tetragonal Ca₂H₂BrI (P4mm, tetragonal) by r2SCAN => volume of the conventional unit cell (Z = 1) 133.5 Å³
tetragonal YAg₄ (I4/m, tetragonal) by LDA => unit cell volume (10 atoms) 179.0 Å³
orthorhombic CsY₃ThNi₃C₉ (Pmn2₁, orthorhombic) by r2SCAN => cell volume V 516.1 Å³, number of formula units Z 2
monoclinic ordered ZnS₀.₂₅Se₀.₇₅ (Pm, monoclinic) by PBEsol => unit cell volume 172.7 Å³, number of atoms in the cell 8, volume per atom 21.59 Å³
WMoO6 (P21/c) by r2SCAN+U => volume of the unit cell 428.8 Å³, number of atoms in the cell 32
rhombohedral In₄AlN₂P₃ (R3m, rhombohedral) by PBEsol => volume of the unit cell (hexagonal axes) 602.7 Å³, number of formula units Z 3
ZrZnGa2 (P4/mmm) by r2SCAN => volume of the conventional unit cell (Z = 1) 66.01 Å³
rocksalt ScP by PBEsol => volume of the conventional unit cell (Z = 4) 144.6 Å³, volume per atom 18.07 Å³
monoclinic BaPdSe₂O₆ (C2/c, monoclinic) by HSE06 => unit cell volume (Z = 4) 703.4 Å³
tetragonal MgTiRu₂ (P4/mmm, tetragonal) by MS-PBEl => volume of the conventional unit cell (Z = 1) 59.22 Å³, volume per atom 14.81 Å³
orthorhombic Y₄Pt₃Si (Pmm2, orthorhombic) by r2SCAN => cell volume V 178.3 Å³, number of formula units Z 1, volume per atom 22.29 Å³
C8F8 (I41/a) by r2SCAN+rVV10 => conventional cell volume (128 atoms) 1509 Å³, volume per atom 11.79 Å³
Zr5Ti3Co2Ag6 (I4mm) by EAM (force field) => cell volume (32 atoms) 584.4 Å³, volume per atom 18.26 Å³
wurtzite-derived ZnSiN₂ by r2SCAN => volume of the conventional unit cell 164.5 Å³, number of atoms in the cell 16
rhombohedral Sc₃AlTe₆ (R-3, rhombohedral) by SG4 => cell volume V (hexagonal axes, Z = 3) 812.2 Å³
orthorhombic La₂ScAl₃O₉ (Cmmm, orthorhombic) by r2SCAN => cell volume (Z = 2) 311.1 Å³